{"formula": "WI4F2", "sg": "C2/m", "case": "element: I", "xc": "r2SCAN+rVV10", "principal EFG component Vzz at I [10²¹ V/m²]": 35.58, "asymmetry parameter of the electric field gradient at the iodine site": 0.31, "quadrupole coupling constant (QCC) of iodine-127 [MHz]": 591.9, "frequency of the upper ¹²⁷I NQR line [MHz]": 174.3}
{"formula": "monoclinic IClO4", "sg": "C2/c, no. 15", "xc": "r2SCAN+D4", "principal EFG component Vzz at I [10²¹ V/m²]": 224.71, "asymmetry parameter of the electric field gradient at the iodine site": 0.04, "frequency of the upper ¹²⁷I NQR line [MHz]": 1121.1}